First-principles data

Th2BiLaO4 (space group P4/nmm, #129) / r2SCAN, harmonic / ratio of the lowest phonon gap's upper edge to its lower (1 if there is no gap) by r2SCAN: 1 / zero-point energy by r2SCAN: 44.3 meV per atom / vibrational entropy at 298 K by r2SCAN: 232.8 J/(mol K)
Ni4MgGd (space group F-43m, #216) / r2SCAN, harmonic / ratio of the lowest phonon gap's upper edge to its lower (1 if there is no gap) by r2SCAN: 1.09 / zero-point energy by r2SCAN: 33.1 meV per atom / vibrational entropy at 298 K by r2SCAN: 188.4 J/(mol K)
Ca3Fe2O7 (space group P21) / r2SCAN, harmonic / ratio of the lowest phonon gap's upper edge to its lower (1 if there is no gap) by r2SCAN: 1 / zero-point energy by r2SCAN: 58.4 meV per atom / vibrational entropy at 298 K by r2SCAN: 241 J/(mol K) / harmonic heat capacity per volume at 298 K by r2SCAN: 2.98 MJ/(m³·K)
LaHBr2 (space group P6_3/mmc, #194) / r2SCAN+rVV10, harmonic / ratio of the lowest phonon gap's upper edge to its lower (1 if there is no gap) by r2SCAN: 3.68 / zero-point energy by r2SCAN: 60.0 meV per atom / vibrational entropy at 298 K by r2SCAN: 128.8 J/(mol K)
Al2MgS4 (space group I-4, #82) / r2SCAN, harmonic / ratio of the lowest phonon gap's upper edge to its lower (1 if there is no gap) by r2SCAN: 1.12 / zero-point energy by r2SCAN: 51.6 meV per atom / vibrational entropy at 298 K by r2SCAN: 165.9 J/(mol K)
ZrRa4O6 (space group R-3c, #167) / r2SCAN, harmonic / ratio of the lowest phonon gap's upper edge to its lower (1 if there is no gap) by r2SCAN: 1.11 / zero-point energy by r2SCAN: 39.8 meV per atom / vibrational entropy at 298 K by r2SCAN: 358 J/(mol K)
CrTl2LiF6 (space group Fm-3m, #225), element: Li / harmonic phonons (r2SCAN, with PBEsol+U's Born charges) / ratio of the lowest phonon gap's upper edge to its lower (1 if there is no gap) by r2SCAN: 1.09 / zero-point energy by r2SCAN: 40.8 meV per atom / vibrational entropy at 298 K by r2SCAN: 318 J/(mol K) / harmonic heat capacity at 298 K by r2SCAN: 221 J/(mol K) / mean frequency of Li's vibrations by r2SCAN: 196 cm⁻¹ / mean force constant of Li by r2SCAN: 18 N/m
chalcopyrite AlAgS2 / r2SCAN, harmonic / ratio of the lowest phonon gap's upper edge to its lower (1 if there is no gap) by r2SCAN: 1.16 / zero-point energy by r2SCAN: 42.8 meV per atom / vibrational entropy at 298 K by r2SCAN: 124.8 J/(mol K)
CuNa3O2 (space group Ibam, #72) / r2SCAN, harmonic / ratio of the lowest phonon gap's upper edge to its lower (1 if there is no gap) by r2SCAN: 1.12 / zero-point energy by r2SCAN: 47.6 meV per atom / vibrational entropy at 298 K by r2SCAN: 148.8 J/(mol K)
Au3Pd12Sb (space group Im-3m, #229) / r2SCAN, harmonic / ratio of the lowest phonon gap's upper edge to its lower (1 if there is no gap) by r2SCAN: 1 / zero-point energy by r2SCAN: 24.0 meV per atom / vibrational entropy at 298 K by r2SCAN: 622 J/(mol K)
ordered Zr0.5Ti0.5O2 (space group P2/c, #13) / r2SCAN, harmonic / ratio of the lowest phonon gap's upper edge to its lower (1 if there is no gap) by r2SCAN: 1 / zero-point energy by r2SCAN: 69.4 meV per atom / vibrational entropy at 298 K by r2SCAN: 54.0 J/(mol K); vs measured: ZrTiO4 (Pbcn): standard entropy = 116.7 J/(mol K) (298 K)
Ti2CN (space group R-3m, #166) / r2SCAN, harmonic / ratio of the lowest phonon gap's upper edge to its lower (1 if there is no gap) by r2SCAN: 1.1 / zero-point energy by r2SCAN: 78.6 meV per atom / vibrational entropy at 298 K by r2SCAN: 54.8 J/(mol K)
Cd4ZnTe5 (space group R3m), element: Te / r2SCAN+rVV10, harmonic / ratio of the lowest phonon gap's upper edge to its lower (1 if there is no gap) by r2SCAN: 1 / zero-point energy by r2SCAN: 19.6 meV per atom / vibrational entropy at 298 K by r2SCAN: 465 J/(mol K) / mean frequency of Te's vibrations by r2SCAN: 109 cm⁻¹ / mean force constant of Te by r2SCAN: 108 N/m / root-mean-square displacement of Te along one axis at 0 K by r2SCAN: 0.0426 Å
Nb7Zr (space group Im-3m, #229) / r2SCAN, harmonic / ratio of the lowest phonon gap's upper edge to its lower (1 if there is no gap) by r2SCAN: 1 / zero-point energy by r2SCAN: 23.8 meV per atom / vibrational entropy at 298 K by r2SCAN: 315.2 J/(mol K)
Ru2Tl2O7 (space group Fd-3m, #227) / r2SCAN, harmonic / ratio of the lowest phonon gap's upper edge to its lower (1 if there is no gap) by r2SCAN: 1.09 / zero-point energy by r2SCAN: 56.7 meV per atom / vibrational entropy at 298 K by r2SCAN: 265 J/(mol K)
Nb6MgO16 (space group P1, #1) / r2SCAN, harmonic / ratio of the lowest phonon gap's upper edge to its lower (1 if there is no gap) by r2SCAN: 1.05 / zero-point energy by r2SCAN: 71.8 meV per atom / vibrational entropy at 298 K by r2SCAN: 409 J/(mol K)
Ag3SiTe4 (space group I-42m, #121) / r2SCAN, harmonic / ratio of the lowest phonon gap's upper edge to its lower (1 if there is no gap) by r2SCAN: 2.05 / zero-point energy by r2SCAN: 22.2 meV per atom / vibrational entropy at 298 K by r2SCAN: 366.4 J/(mol K)
Ni31Ca (space group I4/mmm, #139) / r2SCAN, harmonic / ratio of the lowest phonon gap's upper edge to its lower (1 if there is no gap) by r2SCAN: 1.07 / zero-point energy by r2SCAN: 37.5 meV per atom / vibrational entropy at 298 K by r2SCAN: 893 J/(mol K)
CrBa3O6 (space group Cmc2_1, #36) / r2SCAN, harmonic / ratio of the lowest phonon gap's upper edge to its lower (1 if there is no gap) by r2SCAN: 1.2 / zero-point energy by r2SCAN: 55.4 meV per atom / vibrational entropy at 298 K by r2SCAN: 290 J/(mol K)
Bi6TeO12 (space group R-3, #148) / r2SCAN+rVV10, harmonic / ratio of the lowest phonon gap's upper edge to its lower (1 if there is no gap) by r2SCAN: 1.04 / zero-point energy by r2SCAN: 51.5 meV per atom / vibrational entropy at 298 K by r2SCAN: 505 J/(mol K)
Ga3Mn2 (space group P4/m, #83) / r2SCAN, harmonic / ratio of the lowest phonon gap's upper edge to its lower (1 if there is no gap) by r2SCAN: 1 / zero-point energy by r2SCAN: 29.5 meV per atom / vibrational entropy at 298 K by r2SCAN: 168.0 J/(mol K)
CdZr2N (space group P6_3/mmc, #194) / r2SCAN, harmonic / ratio of the lowest phonon gap's upper edge to its lower (1 if there is no gap) by r2SCAN: 1.73 / zero-point energy by r2SCAN: 43.3 meV per atom / vibrational entropy at 298 K by r2SCAN: 116.0 J/(mol K)
Na5Ca2N (space group R-3m) / r2SCAN, harmonic / ratio of the lowest phonon gap's upper edge to its lower (1 if there is no gap) by r2SCAN: 1 / zero-point energy by r2SCAN: 27.9 meV per atom / vibrational entropy at 298 K by r2SCAN: 305.6 J/(mol K)
wolframite-type WZnO4 / r2SCAN, harmonic / ratio of the lowest phonon gap's upper edge to its lower (1 if there is no gap) by r2SCAN: 1 / zero-point energy by r2SCAN: 70.3 meV per atom / vibrational entropy at 298 K by r2SCAN: 117.0 J/(mol K); vs measured: standard entropy = 129.7 J/(mol K) (monoclinic, 298 K)